Calculated properties

1. Ag2GeSiS4 [Pmn21]: r²SCAN electron Frohlich coupling 1.73, electron polaron binding 43 meV, electron polaron mass 0.97 m_e, mean longitudinal polar phonon 25 meV
2. Mn2TaS6 [C2/m]: r2SCAN+rVV10 density 4.58 g/cm³